formula, theory, remark, n-SBH [eV], p-SBH [eV]
P₂O₅ (100) contacted by Au (110), r2SCAN+rVV10 with HSE06 band edges, this method failed a lab check: a barrier's change between two metals on one substrate, 1.55, 6.06